First-principles data

## BaCu2Te2 [Pnma]
DFT (r2SCAN) results
total spin moment per formula unit: 0.00 μB